Simulation summary

Compound; Symmetry; Theory; Result
half-Heusler ZrPdGe; -; SevenNet-0+D3(BJ) (machine-learned potential); "cell volume 227.6 Å³; number of atoms in the cell 12"
rhombohedral Bi1 Gd15 O24; R3, #146; r2SCAN; "volume of the unit cell (hexagonal axes) 1888 Å³; number of formula units Z 3"